Y2Mg2Cu (Ibam) by r²SCAN => energy above hull (E_hull) 78 meV per atom, E_coh 3.20 eV atom⁻¹, electronic density of states at the Fermi level N(E_F) 0.69 per eV per atom, unrenormalized Sommerfeld coefficient γ_0 8.10 mJ/(mol K²), crystal density 3.98 g cm⁻³